Calculated properties

According to DFT-r2SCAN, the Sr-Be compound SrBe$_{13}$ in Fm-3c, no. 226 has a real part of the dielectric constant at a wavelength of 633 nm of 0.98 and an imaginary permittivity ε″ at 633 nm of 21.

At the DFT-r2SCAN level, the La-Ru-Zn compound LaRu$_2$Zn$_3$ in P6/mmm, no. 191 shows a real part of the dielectric constant at a wavelength of 633 nm of -13 and an imaginary permittivity ε″ at 633 nm of 20.

According to DFT-r2SCAN, scandium copper germanide (Sc$_3$Cu$_4$Ge$_2$) in P-62m, no. 189 has a real part of the dielectric constant at a wavelength of 633 nm of 5.1 and an imaginary permittivity ε″ at 633 nm of 20.

According to DFT-r2SCAN, the Mg-Au-Zn-Al compound MgAu$_4$Zn$_2$Al in R-3m, no. 166 has a real part of the dielectric constant at a wavelength of 633 nm of -17 and an imaginary permittivity ε″ at 633 nm of 24.

According to DFT-r2SCAN, Ti2PtAuAl2 in P-6m2 has a real part of the dielectric constant at a wavelength of 633 nm of -0.08 and an imaginary permittivity ε″ at 633 nm of 20.

At the DFT-r2SCAN level, Ca2Pd4ZnSb3 in P-4m2 shows a real part of the dielectric constant at a wavelength of 633 nm of -6.6 and an imaginary permittivity ε″ at 633 nm of 9.8.

At the r2SCAN+rVV10 level, NiPtTe3 in R-3m shows a real part of the dielectric constant at a wavelength of 633 nm of -4.3 and an imaginary permittivity ε″ at 633 nm of 22.

At the DFT-r2SCAN level, the Y-Cu-Zn compound Y$_2$CuZn in P4/mmm, no. 123 shows a real part of the dielectric constant at a wavelength of 633 nm of -1.1 and an imaginary permittivity ε″ at 633 nm of 12.

According to DFT-r2SCAN, the Sc-Pd-Ag-Al compound Sc$_4$PdAg$_2$Al in R-3m, no. 166 has a real part of the dielectric constant at a wavelength of 633 nm of -1.0 and an imaginary permittivity ε″ at 633 nm of 12.

At the DFT-r2SCAN level, yttrium gold germanide (YAu$_2$Ge) in Cmcm, no. 63 shows a real part of the dielectric constant at a wavelength of 633 nm of 12 and an imaginary permittivity ε″ at 633 nm of 24.

At the DFT-r2SCAN level, the Co-Ni compound Co$_2$Ni in Cmcm, no. 63 shows a real part of the dielectric constant at a wavelength of 633 nm of -12 and an imaginary permittivity ε″ at 633 nm of 35.

At the DFT-r2SCAN level, the Yb-Pt-Ga compound YbPt$_3$Ga$_2$ in P6/mmm, no. 191 shows a real part of the dielectric constant at a wavelength of 633 nm of -7.6 and an imaginary permittivity ε″ at 633 nm of 12.